First-principles data

cotunnite hafnia [No. 62] | DFT-r2SCAN | ΔE$_f$: -3.69 eV/atom; vs experiment: HfO2 (phase not stated): formation enthalpy = -1094 kJ/mol